Calculations on Ba3PdIn3 (C2/m) with r²SCAN yield a shear modulus μ of 10.2 GPa, an E of 27.3 GPa, a Poisson's ratio ν of 0.33, a density ρ of 5.79 g/cm³, a modulus of hydrostatic compression of 26.6 GPa and a universal elastic anisotropy index of 1.6. With DD-RSH-CAM, we obtain for the point defect V_O in ScNbO4 (Pnc2) (4c site (0.19, 0.21, 0.29)) (remark: further charges may be stable) a double donor level (+2/+1) above Ev of 3.98 eV, a double donor level (+2/+1) below Ec of 1.93 eV, a donor level (+1/0) above Ev of 4.87 eV and a donor level (+1/0) below Ec of 1.03 eV. With r²SCAN+rVV10, we obtain for NaScSn2F8 (P-1) an abs(CQ) for Sc of 16.4 MHz, a maximum scandium nuclear quadrupole resonance (NQR) frequency of 3.26 MHz, a zz component of the Sn electric-field-gradient tensor in its principal axis system of -22.1 ×10²¹ V/m² and a quadrupole asymmetry parameter for tin of 0.02. Calculations on MnGaAlSe4 (I-4) with r²SCAN+rVV10 and HSE06 (remark: signs depend on the cell's orientation) yield a piezoelectric modulus d14 of 2.4 pC/N, a piezoelectric modulus d15 of -0.3 pC/N, a piezoelectric modulus d31 of -1.1 pC/N and a piezoelectric modulus d36 of 5.7 pC/N. Calculations on Cd3(SeO3)2(SeO4) (P2_1) with r²SCAN yield a shear modulus μ of 15.1 GPa, an E of 41.3 GPa, a Poisson's ratio ν of 0.37, a density ρ of 5.30 g/cm³, a modulus of hydrostatic compression of 48.1 GPa and a universal elastic anisotropy index of 2.3. With r²SCAN, we obtain for Zn2SiO4 (I-42m) a first-neighbor distance r(Si–O) of 1.63 Å and a first-neighbor distance r(Zn–O) of 1.97 Å. With HSEsol, we obtain for Rh2SiAsPTe (P2_1) an average volume per atom of 17 Å3/atom. With r²SCAN+rVV10, we obtain for non-crystalline C38H30Si32 (mass density 2.002 g cm⁻³) (remark: a learned potential made the glass) an isotropic pressure of -3.8 GPa. Calculations on Ca3BN3 (P4/mmm) with HSE yield a calculated minimum direct band gap of 1.34 eV. With r²SCAN, we obtain for LaYO2Te (I4mm) a Kurtz–Perry effective second-harmonic generation coefficient dKP of 1.99 pm/V, a max. d_SHG (all polarizations parallel) of 2.77 pm/V and a Miller coefficient of 0.013 pm/V. With r²SCAN, we obtain for Li4AlOsO6 (C2) a ΔE to next VB (same spin) of 0.13 eV. Calculations on N on O's site in SrTeO4 (Pbcn) (site 8d at 0.19 0.46 0.57, in the growth that favours it most) with r²SCAN with HSE06 band edges yield a ΔEf(q = +1) with the Fermi energy at the VBM of 4.10 eV, a ΔEf(q = 0) with the Fermi energy at the VBM of 4.28 eV and a ΔEf(q = -1) with the Fermi energy at the VBM of 6.57 eV. Calculations on Sc2PtAu (Pmc2_1) with r²SCAN yield an interband part of Im ε(ω) at a photon energy of 0.5 eV of 88, an interband part of Im ε(ω) at a photon energy of 0.75 eV of 50, an interband part of Im ε(ω) at a photon energy of 1 eV of 32, an interband part of Im ε(ω) at a photon energy of 1.25 eV of 20, an interband part of Im ε(ω) at a photon energy of 1.5 eV of 16 and an interband part of Im ε(ω) at a photon energy of 2 eV of 16. With r²SCAN+rVV10, we obtain for HgCdTe2(100) surface (Pnma) a surface energy per unit area of 0.2 J m⁻². With r²SCAN, we obtain for BaLaIr4Ge4 (P4/mmm) a D(EF) of 0.50 per eV per atom. Calculations on C16H22N2 (P-1) with r²SCAN+rVV10 yield a shear modulus μ of 5.3 GPa, an E of 14.0 GPa, a Poisson's ratio ν of 0.32, a density ρ of 1.26 g/cm³, a modulus of hydrostatic compression of 12.4 GPa and a universal elastic anisotropy index of 7.5. Calculations on the cubic In2O3 (110)/cubic BN (110) heterojunction with r²SCAN+rVV10 with HSE06 band edges yield a valence band step from BN to In2O3 of -1.34 eV and a conduction band step from BN to In2O3 of -4.53 eV. Calculations on Sc3ZrPt2 (Pmc21) with r²SCAN yield a 3d-projected electron count per Sc site in the occupied bands of 1.8, a centre of gravity of the occupied Sc 3d states with respect to the Fermi energy of -1.93 eV, a 4d-projected electron count per Zr site in the occupied bands of 3.0, a centre of gravity of the occupied Zr 4d states with respect to the Fermi energy of -2.04 eV, a 5d-projected electron count per Pt site in the occupied bands of 8.9 and a centre of gravity of the occupied Pt 5d states with respect to the Fermi energy of -3.95 eV. Calculations on glaserite-type K3LuV2O8 with r²SCAN yield a linear pressure coefficient of Eg of 8.0 meV/GPa, a calculated bandgap volume deformation potential αV of -0.41 eV, a calculated dE_g^dir/d ln V of 0.09 eV and a modulus of hydrostatic compression of 50.9 GPa. With r²SCAN+U, we obtain for Ca2ZrVO6 (C2/m) a site-averaged V spin moment (incl. induced contributions) of 1 μ_B. Calculations on p-type carriers in ZnGa3ON3 (P1) with r²SCAN + spin-orbit coupling yield a (PF/τ)_max (300 K, abs(S) ≥ 100 μV/K) of 11 ×10¹⁰ W/(m K² s). With r²SCAN+U, we obtain for Mn4O3F5 (Imm2) an average volume per atom of 12 Å3/atom. With r²SCAN, we obtain for AlSiO3(OH) phase Egg a highest phonon frequency ω_max of 3045 cm⁻¹, a highest longitudinal-optic mode frequency at the Brillouin zone centre of 3045 cm⁻¹, a mean vibrational frequency of 702 cm⁻¹, a Debye temperature θD from the average phonon frequency of 1347 K, a max. phononic bandgap width of 1646 cm⁻¹ and a vibrational energy at 0 K of 130.6 meV per atom. Calculations on Ni3PS (P2_1/m) with r²SCAN yield a D(EF) of 0.77 per eV per atom. With r²SCAN, we obtain for Fe3Al (P2/m) a net spin moment of 1.9 μB per atom. Experimentally, Fe3Al (Fm-3m) has a saturation moment per atom of 1.3 μB. Calculations on Y5Ru3 (C2/m) with r²SCAN yield a ⟨q_Bader⟩(Y) of 1.40 e and a ⟨q_Bader⟩(Ru) of -2.33 e. With r²SCAN+U, we obtain for NiPdV2O8 (P-3m1) a m* of holes parallel to the (001) plane of 1.8 m₀ and an effective mass of holes in the c direction of 2.7 m₀. Calculations on Rb2KUTe4 (P2/m) with HSE yield a calculated minimum direct band gap of 1.02 eV. With PBEsol+DMFT at 600 K with a fixed double counting, paramagnetic, we obtain for Ta2MnFe3 (P6_3/mmc) an energy gap from paramagnetic DMFT of 0.0 eV, a DMFT mass enhancement 1/Z of 1.77, a DMFT Sommerfeld coefficient per mole of formula units of 47.5 mJ/(mol K²), a largest instantaneous local magnetic moment along one axis from DMFT of 2.23 μ_B and a largest long-lived local moment along one axis in paramagnetic DMFT of 0.78 μ_B. Calculations on orthorhombic BiCrO3(100) surface (terminated by 2 O, with Bi beneath) with r²SCAN+U yield an unoccupied surface-state position below the conduction band edge of 0.57 eV and a mean in-plane tensile surface stress of 1.8 N/m. Calculations on Ba3Mg2Au4In2 (P-3m1) with r²SCAN yield an average volume per atom of 30 Å3/atom. Calculations on Mn3Co4As (I4/mmm) with r²SCAN yield a C_abs/V of a small sphere in water (400–700 nm) of 7.3 μm²/μm³ and a C_abs/V of a small sphere in water (700–1350 nm) of 6.9 μm²/μm³.